When TiMn2Ga (space group Fm-3m) (-1.2% biaxial strain parallel to (001)) is calculated with PBEsol+DMFT, the largest paramagnetic-state d-shell local moment at long times is 1.956 μB, the highest instantaneous on-site magnetic moment of the d electrons is 2.690 μB and the quasiparticle mass renormalization is 3.862.

When Cd2BeO3 (space group Cmc21) is calculated with DFT-r2SCAN, the r2SCAN-calculated ε_inf is 4.51.

When a dilute Te solute in antiperovskite Sc3InN (space group Pm-3m) is calculated with DFT-r2SCAN (remark: it replaces In; with a chemical potential of -1.95 eV for the replaced atom), the heat of solution with respect to the pure elemental solute is -1.29 eV.

We ran r2SCAN+rVV10 on a SrS (100)/InGaZnO4 (11-20) stack and found that its separation work is 0.74 J m-2, its minimum interfacial distance is 2.47 Å and its interface dipole Δ is -1.15 eV.